Calculated properties

With r2SCAN+rVV10, we obtain for Sc2Se3 (P21/m) an electron mass (along b) of 0.63 m_e, an electron mass (along a) of 0.64 m_e and an electron mass (normal to the ab plane) of 8.7 m_e.
With Boltzmann equation in the hybrid HSE06, with Pb's mass set to 87.6, we obtain for PbGe(BO₃)₂ (#148) (temperature: 300, mass of: Pb, mass: 87.6) a mean lattice thermal conductivity at 300 K by the Boltzmann equation in HSE06, with one element's mass changed of 5.64 W/(m K), a lattice thermal conductivity in its best direction at 300 K by the Boltzmann equation in HSE06, with one element's mass changed of 6.78 W/(m K), a lattice thermal conductivity in its worst direction at 300 K by the Boltzmann equation in HSE06, with one element's mass changed of 3.36 W/(m K), a ratio of the best direction's lattice thermal conductivity to the worst's at 300 K by the Boltzmann equation in HSE06, with one element's mass changed of 2.02, a mean lattice thermal conductivity with one isotope of each element at 300 K by the Boltzmann equation in HSE06, with one element's mass changed of 5.71 W/(m K) and a mean width of the phonons, as a share of their frequency, at 300 K by the Boltzmann equation in HSE06, with one element's mass changed of 1.88 %.